{"compound": "BaHBrCl", "space_group": "Pm, #6", "method": "r2SCAN+D4", "unit cell volume (Z = 2) [Å³]": 214.8, "volume per atom [Å³]": 26.84}